- YCo3Ti2N4 (C2/m): r2SCAN mass density 6.25 g cm⁻³, energy above the convex hull of competing phases 141 meV atom⁻¹, atomisation energy per atom 5.74 eV atom⁻¹, density of states at the Fermi level 0.38 per eV per atom